compound, space group, functional, result
Sc6WSb2, P-62m, r2SCAN, interband ε2 (3 eV) 14; interband ε2 (5 eV) 7.3
Rh-Pd-Sn compound Rh2PdSn, No. 139, r2SCAN, interband ε2 (0.5 eV) 51; interband ε2 (0.75 eV) 41; interband ε2 (1 eV) 37; interband ε2 (1.25 eV) 35; interband ε2 (1.5 eV) 30; interband ε2 (2 eV) 23
YPt7Bi2P2 (yttrium platinum bismuth phosphide), No. 139, r2SCAN, interband ε2 (0.5 eV) 77; interband ε2 (0.75 eV) 43; interband ε2 (1 eV) 36; interband ε2 (1.25 eV) 38; interband ε2 (1.5 eV) 33; interband ε2 (2 eV) 26
Ni8As2P, No. 71, r2SCAN, interband ε2 (3 eV) 11; interband ε2 (5 eV) 6.2